[r²SCANh] Mo2 O3 (space group R3̄c, no. 167): volume of the conventional unit cell (hexagonal axes) = 321.0 Å³, number of formula units Z = 6, volume per atom = 10.70 Å³
[DFT-r2SCAN] KBaHgBi (space group P4/nmm): volume of the conventional unit cell (8 atoms) = 304.6 Å³
[DFT-r2SCAN] Al2 Ga1 In5 N8 (space group Cm, no. 8): volume of the conventional unit cell = 435.3 Å³, number of formula units Z = 2
[r²SCAN+rVV10] Zr3PtS6Se2 (space group P3m1): volume of the conventional unit cell = 274.9 Å³, number of atoms in the cell = 12
[DFT-PBE] Ga3Al2As5 (space group I-4m2): volume of the conventional unit cell = 473.7 Å³, number of formula units Z = 2
[DFT-PBE] w-BN: volume of the conventional unit cell (4 atoms) = 23.84 Å³
[rev-vdW-DF2] W2Sn3S3Se7 (space group P3m1): volume of the conventional unit cell = 344.9 Å³, number of atoms in the cell = 15
[SCAN] α-Sr₂VO₄ (space group I4/mmm, no. 139): volume of the conventional unit cell = 181.3 Å³, number of atoms in the cell = 14
[DFT-r2SCAN] Cs4 Np3 O12 Sr1 (space group Im3̄m, no. 229): volume of the conventional unit cell = 694.0 Å³, number of formula units Z = 2
[DFT-HSE06] As4 K6 Mg3 S12 (space group I4̄3d, no. 220): volume of the conventional unit cell (100 atoms) = 2903 Å³
[PET-OMat-S+D3(BJ) (machine-learned potential)] Cd4 S3 Se1 (space group P4̄3m, no. 215): volume of the conventional unit cell = 208.3 Å³, number of formula units Z = 1
[r²SCAN+rVV10] Bi1 Mo3 (space group Pmma, no. 51): volume of the conventional unit cell (80 atoms) = 1602 Å³